Simulation summary

crystal; space group; theory; permittivity at 633 nm (ε1); permittivity at 633 nm (ε2)
Hf₂MoIr; P4/mmm; r2SCAN meta-GGA; -2.3; 17
LaNbGe; P4/nmm; r2SCAN meta-GGA; 8.3; 21